Calculated properties

We ran r²SCAN on monoclinic Na3PuS4 (space group P2/c) and found that its conduction-band density-of-states effective mass is 3.7 m_0, its effective DOS N_c (T = 300 K) is 1.8e+20 cm^-3, its separation between the lowest conduction band and the next one of the same spin is 0.01 eV, its ΔE from CBM to opposite-spin CBM is 1.28 eV, its m_h* is 2.5 m_0 and its hole DOS effective mass is 3.1 m_0. When the (110) face of CsCl-type DyMg (top layer DyMg, then DyMg) is calculated with r²SCAN, the γ_surf is 1.04 J m⁻². When RbAu (space group Pm-3m) is calculated with r²SCAN, the average LO phonon energy is 11 meV. When tetragonal ordered Zr0.5Ti0.5Zn (space group P4/mmm) is calculated with r²SCAN, from the optical spectrum, the ω_p,intra is 1.87 eV.